Simulation summary

Compound	Symmetry	Theory	Remark	Result
monoclinic TlGaSe2	C2/c	B3LYP	it relaxed far from the starting structure	unit cell volume (Z = 16) 2035 Å³
CoAsP3	C2/c	GGA-PBE	-	unit cell volume (40 atoms) 640.4 Å³
BaAg2CuTe3	C2/m	r2SCAN meta-GGA	-	unit cell volume 773.1 Å³; number of formula units Z 4; volume per atom 27.61 Å³
LuWRe	Imma	r2SCAN meta-GGA	-	unit cell volume 222.1 Å³; number of atoms in the cell 12; volume per atom 18.51 Å³
TlGeCl2F	P21/m	r2SCAN+rVV10	-	unit cell volume (10 atoms) 275.1 Å³
Ga3Al	P4/mmm	GGA-PBE	-	unit cell volume 72.42 Å³; number of atoms in the cell 4
MoPoO5	P-1	r2SCAN meta-GGA	-	unit cell volume (14 atoms) 191.5 Å³; volume per atom 13.68 Å³
Ba2LiInO4	P4/mmm	SevenNet-0 (machine-learned potential)	-	unit cell volume (Z = 1) 149.4 Å³; volume per atom 18.68 Å³
InCl	Cmcm	DFT-LDA	-	unit cell volume 209.3 Å³; number of atoms in the cell 8
Lu5GaTe4	C2/m	r2SCAN+rVV10	-	unit cell volume (20 atoms) 532.6 Å³; volume per atom 26.63 Å³
HfZrAu4Cu2Zn4	C2/m	SevenNet-l3i5 (machine-learned potential)	doubtful: it relaxed to a cell whose proportions differ from the given one's by over 8%	unit cell volume 403.2 Å³; number of formula units Z 2; volume per atom 16.80 Å³
Fe5Ni7	Cmmm	EAM (force field)	-	unit cell volume (Z = 2) 269.0 Å³; volume per atom 11.21 Å³
HfRuN2	P-6m2	GGA-PBE	-	unit cell volume 44.31 Å³; number of atoms in the cell 4; volume per atom 11.08 Å³
MnVO4	Cmmm	RPBE	-	unit cell volume (Z = 2) 120.3 Å³
Ga6PAs2Sb3	Pm	PET-MAD-S 1.6 (machine-learned potential)	-	unit cell volume (Z = 1) 303.5 Å³
CaNi2As2	P-3m1	r2SCAN meta-GGA	-	unit cell volume 89.35 Å³; number of atoms in the cell 5; volume per atom 17.87 Å³